{"formula": "Ni5CuB2", "sg": "Immm", "xc": "DFT (r2SCAN)", "energy above the convex hull [meV atom⁻¹]": 86, "cohesion energy [eV atom⁻¹]": 5.09, "total density of states (TDOS) at EF [per eV per atom]": 0.40, "band value of the electronic specific heat coefficient [mJ/(mol K²)]": 7.52, "mass density [g/cc]": 8.07}
{"formula": "Ca2AuSb", "sg": "Amm2", "xc": "r2SCAN+rVV10", "energy above the convex hull [meV atom⁻¹]": 76, "cohesion energy [eV atom⁻¹]": 3.74, "total density of states (TDOS) at EF [per eV per atom]": 0.31, "band value of the electronic specific heat coefficient [mJ/(mol K²)]": 2.92, "mass density [g/cc]": 6.08, "ΔEf with SOC [eV atom⁻¹]": -0.978}